Calculated properties

With r2SCAN+U+rVV10, we obtain for TiV2O7 (Pa-3) a net moment per formula unit of 0.00 μB.

With HSE06 hybrid DFT, we obtain for CdHfO$_{3}$ (R3c) a net moment per formula unit of 0.00 μB.

With r2SCAN meta-GGA, we obtain for BaPd$_{5}$P$_{3}$ (Cmcm) a net moment per formula unit of 0.00 μB.

With r2SCAN meta-GGA, we obtain for VFe$_{4}$Rh (Cmmm) a net moment per formula unit of 9.55 μB.

Calculations on TlPo$_{2}$ (I4/mmm) with r2SCAN+rVV10 yield a net moment per formula unit of 0.00 μB.

Calculations on VCo2Ga (Pm-3m) with r2SCAN meta-GGA (remark: another spin order may be lower) yield a net moment per formula unit of 2.0 μB.

With r2SCAN meta-GGA, we obtain for SnSi2O6 (C2) a net moment per formula unit of 0.00 μB.

Calculations on CuZn$_{2}$GaTe$_{4}$ (I-42m) with HSE06 hybrid DFT yield a net moment per formula unit of 0.00 μB.

With DFT (PBE), we obtain for MoTe2 (Pa-3) (remark: another spin order may be lower) a net moment per formula unit of 2.01 μB.

With r2SCAN meta-GGA, we obtain for Ag$_{5}$Zn$_{2}$Fe$_{3}$O$_{10}$ (C2) (remark: the magnetic order is undecided) a net moment per formula unit of 3.0 μB.

Calculations on SrHgTe$_{2}$ (R-3m) with r2SCAN+rVV10 yield a net moment per formula unit of 0.00 μB.

With rSCAN, we obtain for MnPbSeTe (Pmn2$_{1}$) (remark: not the ground state) a net moment per formula unit of 5.0 μB.

Calculations on CaMnGe$_{2}$O$_{6}$ (C2/c) with r2SCAN meta-GGA yield a net moment per formula unit of 0.00 μB.

Calculations on TiCo$_{6}$Si$_{5}$ (Cmmm) with DFT (PBEsol) (remark: another spin order may be lower) yield a net moment per formula unit of 0.79 μB.

With r2SCAN+rVV10, we obtain for Rb$_{2}$(IO$_{3}$)(NO$_{3}$) (Pmn2$_{1}$) a net moment per formula unit of 0.00 μB.

Calculations on CsCrUS$_{4}$ (P-1) with r2SCAN+rVV10 yield a net moment per formula unit of 5.00 μB.

With DFT-LDA, we obtain for HfZrVS$_{6}$ (P3m1) (remark: another spin order may be lower) a net moment per formula unit of 1.01 μB.

With r2SCAN+U+rVV10, we obtain for BiCrBr6 (C2) a net moment per formula unit of 3.00 μB.

Calculations on SrB (Cmcm) with r2SCAN meta-GGA yield a net moment per formula unit of 0.00 μB.

With r2SCAN meta-GGA, we obtain for ZnSi$_{3}$C$_{2}$N$_{2}$ (P-4m2) a net moment per formula unit of 0.00 μB.

Calculations on NiTcF$_{6}$ (Pn-3) with r2SCAN+U yield a net moment per formula unit of 1.00 μB.

With HSE06 hybrid DFT, we obtain for Ba12Sr4Ca7BeMo8O48 (Cm) a net moment per formula unit of 0.00 μB.

Calculations on Hf$_{8}$O$_{15}$ (Imm2) with r2SCAN meta-GGA yield a net moment per formula unit of 0.00 μB.

Calculations on LiZr4Zn7 (P2/m) with r2SCAN meta-GGA yield a net moment per formula unit of 4.39 μB.